PtTaZr (P4/nmm) / EAM (force field) (remark: doubtful: it relaxed to a cell whose proportions differ from the given one's by over 8%) / unit cell volume: 115.3 Å³ / number of formula units Z: 2